DFT results

Q: What does r2SCAN with HSE06 band edges give for interstitial O in Ba2Ga6O11 (Pnnm) (in the growth that favours it most) (remark: further charges may be stable)?
A: The ΔE$_f$(q = 0) with the Fermi energy at the VBM is 2.04 eV, the ΔE$_f$(q = -1) with the Fermi energy at the VBM is 4.85 eV and the ΔE$_f$(q = -2) with the Fermi energy at the VBM is 7.25 eV.

Q: What does r2SCAN with HSE06 band edges give for C on As's site in ZnAs (Pbca) (in the growth that favours it most)?
A: The ΔE$_f$(q = 0) with the Fermi energy at the VBM is 3.07 eV and the ΔE$_f$(q = -1) with the Fermi energy at the VBM is 3.08 eV.

Task: estimate the r2SCAN+rVV10 with HSE06 band edges result for an I atom occupying a Te lattice site in monoclinic gallium(II) telluride (Wyckoff 4i, x = 0.04, y = 0, z = 0.33, growth conditions giving the defect its lowest formation energy).
Answer: ΔE$_f$(q = +1) with the Fermi energy at the VBM 0.26 eV and ΔE$_f$(q = -1) with the Fermi energy at the VBM 2.82 eV

Q: What does r2SCAN with HSE06 band edges give for a Ga atom occupying a Ti lattice site in RTP (rubidium titanyl phosphate) (Wyckoff position 4a at (0.25, 0.76, 0.82), chemical potentials most favourable to the defect)?
A: The ΔE$_f$(q = +1) with the Fermi energy at the VBM is 0.54 eV, the ΔE$_f$(q = 0) with the Fermi energy at the VBM is 1.45 eV and the ΔE$_f$(q = -1) with the Fermi energy at the VBM is 2.75 eV.

Q: What does r2SCAN with HSE06 band edges give for a Pb self-interstitial in Pb$_6$B$_{10}$O$_{21}$ (#2) (at the defect's most favorable μ limit)?
A: The ΔE$_f$(q = +4) with the Fermi energy at the VBM is -1.34 eV, the ΔE$_f$(q = +3) with the Fermi energy at the VBM is -1.56 eV, the ΔE$_f$(q = +2) with the Fermi energy at the VBM is -1.75 eV, the ΔE$_f$(q = +1) with the Fermi energy at the VBM is 0.64 eV, the ΔE$_f$(q = 0) with the Fermi energy at the VBM is 3.10 eV and the ΔE$_f$(q = -1) with the Fermi energy at the VBM is 6.11 eV.

Q: What does r2SCAN with HSE06 band edges give for a Zn self-interstitial in ZnO (zinc(II) oxide) (#216) (at the defect's most favorable μ limit) (remark: further charges may be stable)?
A: The ΔE$_f$(q = 0) with the Fermi energy at the VBM is 3.12 eV.

Q: What does r2SCAN with HSE06 band edges give for Sr on Zr's site in Sr2Zr3O8 (C2/m) (site 4h at 0 0.26 0.5, in the growth that favours it most)?
A: The ΔE$_f$(q = +3) with the Fermi energy at the VBM is 2.68 eV, the ΔE$_f$(q = +2) with the Fermi energy at the VBM is 3.15 eV, the ΔE$_f$(q = +1) with the Fermi energy at the VBM is 4.09 eV, the ΔE$_f$(q = 0) with the Fermi energy at the VBM is 5.07 eV, the ΔE$_f$(q = -1) with the Fermi energy at the VBM is 5.39 eV and the ΔE$_f$(q = -2) with the Fermi energy at the VBM is 7.05 eV.

Q: What does r2SCAN+rVV10 with HSE06 band edges give for O on As's site in GeSi2As3 (C2/m) (site 4i at 0.33 0 0.33, in the growth that favours it most)?
A: The ΔE$_f$(q = +1) with the Fermi energy at the VBM is 2.68 eV and the ΔE$_f$(q = -1) with the Fermi energy at the VBM is 3.13 eV.

Q: What does r2SCAN with HSE06 band edges give for a missing Mo atom in Ba$_2$MgMoO$_6$ (#225) (at the defect's most favorable μ limit)?
A: The ΔE$_f$(q = +3) with the Fermi energy at the VBM is 1.88 eV, the ΔE$_f$(q = +1) with the Fermi energy at the VBM is 5.01 eV, the ΔE$_f$(q = -1) with the Fermi energy at the VBM is 8.74 eV, the ΔE$_f$(q = -2) with the Fermi energy at the VBM is 10.75 eV and the ΔE$_f$(q = -3) with the Fermi energy at the VBM is 13.46 eV.

Q: What does r2SCAN with HSE06 band edges give for Ga on Ag's site in chalcopyrite AgGaS2 (I-42d) (in the growth that favours it most) (remark: further charges may be stable)?
A: The ΔE$_f$(q = +2) with the Fermi energy at the VBM is -1.25 eV, the ΔE$_f$(q = +1) with the Fermi energy at the VBM is 0.19 eV and the ΔE$_f$(q = 0) with the Fermi energy at the VBM is 1.60 eV.

Q: What does r2SCAN with HSE06 band edges give for Pm on Tm's site in TmAgSe2 (P212121) (in the growth that favours it most)?
A: The ΔE$_f$(q = 0) with the Fermi energy at the VBM is 0.08 eV.

Task: estimate the r2SCAN+rVV10 with HSE06 band edges result for a Ga atom occupying a Ge lattice site in Ge$_3$SeS$_2$ (#11) (2e site at (0.34, 0.25, 0.83), most favorable growth conditions for the defect).
Answer: ΔE$_f$(q = 0) with the Fermi energy at the VBM 1.00 eV and ΔE$_f$(q = -1) with the Fermi energy at the VBM 1.03 eV

Task: estimate the r2SCAN+rVV10 with HSE06 band edges result for S on Ge's site in Ge8Se7S (P-1) (site 2i at 0.35 0.46 0.12, in the growth that favours it most) (remark: further charges may be stable).
Answer: ΔE$_f$(q = +2) with the Fermi energy at the VBM 2.42 eV, ΔE$_f$(q = +1) with the Fermi energy at the VBM 2.23 eV, ΔE$_f$(q = 0) with the Fermi energy at the VBM 2.09 eV and ΔE$_f$(q = -2) with the Fermi energy at the VBM 3.42 eV

Q: What does r2SCAN with HSE06 band edges give for a F atom occupying an O lattice site in tetragonal germanium oxide (at the defect's most favorable μ limit) (remark: further charges may be stable)?
A: The ΔE$_f$(q = +1) with the Fermi energy at the VBM is -2.20 eV and the ΔE$_f$(q = 0) with the Fermi energy at the VBM is 1.52 eV.

Q: What does r2SCAN with HSE06 band edges give for a F atom occupying a S lattice site in CuAlS$_2$ (copper aluminum sulfide) (#115) (at the defect's most favorable μ limit)?
A: The ΔE$_f$(q = +1) with the Fermi energy at the VBM is 0.83 eV, the ΔE$_f$(q = -1) with the Fermi energy at the VBM is 4.25 eV, the ΔE$_f$(q = -2) with the Fermi energy at the VBM is 7.50 eV and the ΔE$_f$(q = -3) with the Fermi energy at the VBM is 10.71 eV.

Task: estimate the r2SCAN with HSE06 band edges result for a F atom occupying an O lattice site in zircon-type scandium vanadate (at the defect's most favorable μ limit) (remark: further charges may be stable).
Answer: ΔE$_f$(q = +1) with the Fermi energy at the VBM -2.07 eV and ΔE$_f$(q = 0) with the Fermi energy at the VBM 0.95 eV